Calculated properties

Formula, Space group, Theory, Result
TaZrS2Te2, "P3m1, #156", vdW-DF2, unit cell volume 169.0 Å³; number of formula units Z 1
ordered Na0.5Li0.5RbS, "C2, #5", LDA, unit cell volume (12 atoms) 326.9 Å³
SnSeS, "P2/m, #10", rVV10, unit cell volume (6 atoms) 152.1 Å³
zirconium selenide Zr2Se3, "Cc, #9", r2SCAN, unit cell volume (Z = 8) 936.0 Å³; volume per atom 23.40 Å³
CoLa3SiS7, "P6_3, #173", r2SCAN, unit cell volume (24 atoms) 533.0 Å³
Rh, Fm-3m, CHGNet 0.3.0 (machine-learned potential), unit cell volume (4 atoms) 56.93 Å³
intermetallic Ti2Ru4ZnAl, "P4/mmm, #123", r2SCAN, unit cell volume 110.9 Å³; number of atoms in the cell 8; volume per atom 13.86 Å³
CsSbO2, "C2/c, #15", r2SCAN, unit cell volume 385.4 Å³; number of formula units Z 4
delta-Al3Pd2, -, r2SCAN, unit cell volume 79.45 Å³; number of formula units Z 1
Sn4SSe5Te2, P3m1, PBE+D3(BJ), unit cell volume 316.0 Å³; number of atoms in the cell 12; volume per atom 26.33 Å³
intermetallic Pd5InAl2, "I4/mmm, #139", r2SCAN, unit cell volume 241.1 Å³; number of formula units Z 2; volume per atom 15.07 Å³
Nb3SiC, Cmcm, r²SCAN+rVV10, unit cell volume (20 atoms) 286.4 Å³
Pd3Ag2Sb, Cmmm, PET-MAD-S 1.6 (machine-learned potential), unit cell volume 202.7 Å³; number of atoms in the cell 12
Cs4LiPu3O12, I4/m, r²SCAN+U, unit cell volume (Z = 2) 683.2 Å³
TiCuZnCd, Pmmm, PBEsol, unit cell volume (Z = 1) 61.35 Å³; volume per atom 15.34 Å³
intermetallic NiCo2Ga3, "P4/mmm, #123", r2SCAN, unit cell volume (Z = 1) 70.05 Å³
In3PAs2, Imm2, PBE, unit cell volume (12 atoms) 340.5 Å³; volume per atom 28.38 Å³
SnNF, P-3m1, vdW-DF-cx, unit cell volume (Z = 2) 99.12 Å³
vanadium boride V3B2, "P4/mbm, #127", PBEsol, unit cell volume 96.19 Å³; number of atoms in the cell 10
intermetallic CrRuPt2Cd2, "R3m, #160", PET-OMat-S (machine-learned potential), "unit cell volume (hexagonal axes, 18 atoms) 354.3 Å³"
Mg3Sb2, P-3m1, PET-MAD-S 1.6+D3(BJ) (machine-learned potential), unit cell volume (5 atoms) 127.5 Å³
YHf3N5, C2/m, r2SCAN, unit cell volume (Z = 4) 454.7 Å³
ordered RbMg0.5Zn0.5P, "Ibam, #72", r²SCAN+rVV10, unit cell volume 597.8 Å³; number of atoms in the cell 24
intermetallic NiPt, "C2/m, #12", r2SCAN, unit cell volume (Z = 4) 105.0 Å³